Simulation summary

Formula, Symmetry, Functional, Result
orthorhombic intermetallic Y2Ir3Al9, "Cmcm, orthorhombic", r2SCAN, cell volume V (56 atoms) 927.4 Å³
orthorhombic intermetallic Ni3AgAl4, "Cmmm, orthorhombic", PBEsol, cell volume V (16 atoms) 203.4 Å³; volume per atom 12.71 Å³
Mg3Zn5O8, Pm, PBEsol+D3, conventional cell volume 188.1 Å³; number of formula units Z 1; volume per atom 11.76 Å³
orthorhombic intermetallic ZrRhPdCu, "Pmmm, orthorhombic", LDA, volume of the unit cell 57.58 Å³; number of atoms in the cell 4
AuInS2, P-4m2, r2SCAN+SOC, cell volume V 96.06 Å³; number of formula units Z 1
monoclinic rubidium diuranate, "P21/c, monoclinic", r2SCAN, unit cell volume (Z = 2) 393.1 Å³
(NO2)BrF6, C2/m, r2SCAN+D4, unit cell volume (Z = 2) 265.2 Å³; volume per atom 13.26 Å³
rhombohedral silicon disulfide, "R-3m, rhombohedral", vdW-DF-cx, "unit cell volume (hexagonal axes, Z = 3) 164.5 Å³"